Computed values

[DFT-PBE] Ba3Ta2Se9 in P21/c: unit cell volume = 1668 Å³, number of formula units Z = 4
[Stillinger-Weber (force field)] rhombohedral Hg3ZnS3Te in R3m: unit cell volume (hexagonal axes) = 617.6 Å³, number of formula units Z = 3
[DFT-r2SCAN] tetragonal WCr2Be4B4 in I4/mmm: conventional cell volume = 180.6 Å³, number of formula units Z = 2, volume per atom = 8.210 Å³
[HSE06+D3] hexagonal HfS2 (hafnium disulfide) in P6_3/mmc: unit cell volume = 135.5 Å³, number of atoms in the cell = 6
[DFT-r2SCAN] triclinic ZnCdSnGeAs4 in P1: cell volume V = 607.7 Å³, number of atoms in the cell = 24
[AM05] trigonal CsRbHg2SbP in P-3m1: unit-cell volume = 412.6 Å³, number of formula units Z = 2
[GFN1-xTB (tight binding)] monoclinic PbGe4Si7 in Cm: conventional cell volume = 579.2 Å³, number of atoms in the cell = 24
[DFT-r2SCAN] hexagonal Mg15Si in P-6m2: volume of the conventional unit cell (16 atoms) = 348.5 Å³
[MACE-MPA-0 (machine-learned potential)] tetragonal Ba2Zr2Ni3O8 in I4/mmm: conventional cell volume (Z = 2) = 433.7 Å³, volume per atom = 14.46 Å³
[DFT-r2SCAN] rhombohedral Nb5C2Ge2Sn in R3m: volume of the unit cell (hexagonal axes, 30 atoms) = 540.6 Å³, volume per atom = 18.02 Å³
[r2SCAN+rVV10] monoclinic Ba2YAlSe5 in P2_1/m: unit-cell volume (18 atoms) = 537.5 Å³
[DFT-r2SCAN] Pd15Cu4Ag in P4/mmm: unit cell volume = 287.8 Å³, number of atoms in the cell = 20
[r2SCAN+rVV10] orthorhombic TlAl3As4 in Pmn2_1: volume of the unit cell (Z = 2) = 388.3 Å³
[DFT-PBE] tetragonal RhTl2 in I4/mcm: conventional cell volume = 267.5 Å³, number of atoms in the cell = 12, volume per atom = 22.29 Å³
[PET-OMAD-S (machine-learned potential)] rhombohedral MgZn3S3Se in R3m: cell volume V (hexagonal axes) = 499.1 Å³, number of formula units Z = 3
[DFT-r2SCAN] rhombohedral Y2Cu2S3 in R-3m: unit-cell volume (hexagonal axes) = 378.4 Å³, number of formula units Z = 3, volume per atom = 18.02 Å³
[DFT-r2SCAN] hexagonal Pd6GeSi2 in P-62m: volume of the unit cell (Z = 1) = 130.6 Å³, volume per atom = 14.51 Å³
[DFT-r2SCAN] L21 Pd2MnAl: volume of the unit cell = 232.6 Å³, number of atoms in the cell = 16
[DFT-r2SCAN] monoclinic GeSi3C3Sn in Cm: unit cell volume (Z = 2) = 221.6 Å³, volume per atom = 13.85 Å³
[SevenNet-0 (machine-learned potential)] monoclinic VCrB2 in Pm: conventional cell volume = 34.87 Å³, number of formula units Z = 1
[rigid-ion Morse (force field)] trigonal GeSnSi2O8 in P3: cell volume = 229.7 Å³, number of atoms in the cell = 12
[DFT-r2SCAN] monoclinic Ho4Ga2AlSi2 in C2/m: cell volume V (18 atoms) = 384.3 Å³
[DFT-PBEsol] monoclinic Sn3GeO8 in P2: conventional cell volume = 135.1 Å³, number of atoms in the cell = 12, volume per atom = 11.26 Å³
[PET-OMat-S+D3(BJ) (machine-learned potential)] high quartz (silica): volume of the conventional unit cell = 124.6 Å³, number of atoms in the cell = 9